DFT results

tetragonal CsRu₂As₂ (I4/mmm) | r²SCAN | relative increase in electrical resistivity with temperature at 300 K 0.36 % per K | resistivity ρ at T = 77 K 5.4 micro-ohm cm | resistivity of a 8 nm nanowire along the most favorable of the three axes at 300 K 35 micro-ohm cm | current-weighted electron mean free path at 300 K 6.7 nm | Drude scattering time τ at 300 K 16 fs | κ_e (Wiedemann–Franz, 300 K) 23 W/(m·K)